Simulation summary

1. tetragonal AgCa₅ (P4/mmm, no. 123): PET-OMAD-S (machine-learned potential) cell volume (6 atoms) 209.6 Å³, volume per atom 34.94 Å³
2. tetragonal Hf₂N₂O (I4/mmm, no. 139): PBEsol cell volume (Z = 2) 171.2 Å³, volume per atom 17.12 Å³
3. pyrochlore indium germanate: PBE cell volume (88 atoms) 963.9 Å³
4. rhombohedral CdGaInS₄ (R3m, no. 160): r2SCAN+rVV10 cell volume (hexagonal axes) 483.4 Å³, number of atoms in the cell 21
5. CaCu5-type LaNi5 (P6/mmm): PBE cell volume (Z = 1) 87.39 Å³, volume per atom 14.57 Å³
6. hexagonal N₅Sc₄Y (P6₃/mmc, no. 194): r²SCAN cell volume 239.2 Å³, number of atoms in the cell 20
7. tetragonal InPt₆Y (P4/mmm, no. 123): r²SCAN cell volume 133.5 Å³, number of atoms in the cell 8
8. wurtzite indium antimonide (P6₃mc, no. 186): PBE cell volume 144.8 Å³, number of atoms in the cell 4